Na3MnV3S8 (space group R-3m, rhombohedral) by DFT-r2SCAN => conduction-band effective mass 2.40 mₑ
Cd4STe3 (space group Pmm2, orthorhombic) by MS0 => conduction-band effective mass 0.09 mₑ
ZrN(100)/ZnSe2(100) stack by r2SCAN+rVV10 => shortest interatomic distance across the interface 2.51 angstrom, interfacial dipole -3.19 eV
MnCd2Bi3S6 (space group C2/m, monoclinic), on the lattice of MnCo2Bi3S6 by PBEsol+DMFT => calculated VBM–CBM gap 0.00 eV
Co9Se8 (space group Fm-3m, cubic) by DFT-HSE06 => calculated VBM–CBM gap 0.25 eV
Ca3MgIn2 (space group P4/mmm) by DFT-r2SCAN => atomic volume 29.2 Å^3/atom
AgPd(SO4)2 (space group C2/m, monoclinic) by DFT-HSE06 => largest absolute integrated magnetization in any Pd atomic sphere 0.67 μ_B
silver cyanide (space group R3m, rhombohedral) by r2SCAN+rVV10 and r2SCAN => electron Fröhlich parameter αe 2.53, conduction-band polaron binding energy 55 meV, electron polaron effective mass 1.0 mₑ, Fröhlich electron-phonon coupling parameter for holes 3.57, polaronic binding energy of a hole 78 meV, polaron-renormalized hole effective mass 2.9 mₑ